First-principles data

| Formula | Space group | Method | Result |
|---|---|---|---|
| ScAgGe2 | P4/nmm, tetragonal | DFT-HSE06 | cell volume 145.2 Å³; number of formula units Z 2 |
| CaCd3Ru2Zn6 | R3m | PET-OMAD-S (machine-learned potential) | volume of the unit cell (hexagonal axes) 584.3 Å³; number of formula units Z 3 |
| BaSrTi2O6 | I4mm, tetragonal | DFT-PBEsol | volume of the unit cell 249.2 Å³; number of atoms in the cell 20 |
| In3P2As | Pmn21 | DFT-r2SCAN | cell volume V 319.4 Å³; number of atoms in the cell 12 |
| NaAgBr6 | R-3, rhombohedral | DFT-PBEsol | unit cell volume (hexagonal axes) 683.0 Å³; number of formula units Z 3 |
| TaNb2C3 | Immm, orthorhombic | DFT-r2SCAN | conventional cell volume (12 atoms) 134.6 Å³ |
| TiIn | P4/mmm | DFT-PBEsol | volume of the conventional unit cell 36.84 Å³; number of formula units Z 1 |
| double perovskite Cs2NaLuBr6 | - | DFT-r2SCAN | unit cell volume (Z = 4) 1424 Å³; volume per atom 35.60 Å³ |
| ZnGa2SnN4 | I-4, tetragonal | DFT-PBEsol | cell volume V (16 atoms) 197.2 Å³; volume per atom 12.33 Å³ |
| K2TlGaF6 | R-3 | DFT-r2SCAN | unit cell volume (hexagonal axes) 515.1 Å³; number of atoms in the cell 30; volume per atom 17.17 Å³ |
| LaTeBr | P4/nmm, tetragonal | DFT-PBEsol | unit cell volume 176.7 Å³; number of atoms in the cell 6 |
| BaCa(CO3)F2 | P63/mmc | DFT-r2SCAN | cell volume V (16 atoms) 215.0 Å³ |
| YNi4Ga | Cmmm, orthorhombic | DFT-PBEsol | cell volume V (12 atoms) 163.0 Å³; volume per atom 13.58 Å³ |
| K3MgZn2As3O12 | C2 | DFT-PBEsol | unit cell volume (42 atoms) 726.4 Å³ |
| Pd2Ni6GeSi7 | Pm, monoclinic | PET-OMat-S (machine-learned potential) | unit cell volume 209.1 Å³; number of formula units Z 1; volume per atom 13.07 Å³ |
| Hg4ZnSe5 | R3m, rhombohedral | MACE-MPA-0 (machine-learned potential) | unit cell volume (hexagonal axes, 30 atoms) 885.1 Å³ |
| CoAuO2 | P63/mmc, hexagonal | r2SCAN+U | volume of the unit cell 175.8 Å³; number of atoms in the cell 16 |
| LuMoO4Cl | P-1 | DFT-r2SCAN | cell volume (Z = 2) 234.1 Å³ |
| SbInS3 | P21/m, monoclinic | PET-OMAD-S (machine-learned potential) | volume of the conventional unit cell (10 atoms) 237.8 Å³ |
| FeRh2Ir8 | C2/m, monoclinic | DFT-r2SCAN | volume of the unit cell (Z = 2) 306.9 Å³ |
| YAl2 | Fd-3m | DFT-r2SCAN | volume of the unit cell 485.0 Å³; number of atoms in the cell 24; volume per atom 20.21 Å³ |
| LaMg4In15 | P4/mmm, tetragonal | DFT-r2SCAN | cell volume (20 atoms) 496.8 Å³ |
| Li3AgO4 | Pmmm, orthorhombic | DFT-PBEsol | volume of the conventional unit cell (Z = 1) 97.82 Å³; volume per atom 12.23 Å³ |
| BaSn2 | Pnma | DFT-HSE06 | conventional cell volume 887.2 Å³; number of formula units Z 8 |